We ran DFT (r2SCAN) on Sc3Al (P63/mmc) and found that its electronic DOS at the Fermi energy is 0.84 per eV per atom.
When Co5ZnGa4 (P4/mmm) is calculated with DFT (r2SCAN), the electronic DOS at the Fermi energy is 0.28 per eV per atom.
We ran DFT (r2SCAN) on LaCu3Zn (I4mm) and found that its electronic DOS at the Fermi energy is 0.49 per eV per atom.
When La2Ru3 (Fdd2) is calculated with DFT (r2SCAN), the electronic DOS at the Fermi energy is 0.44 per eV per atom.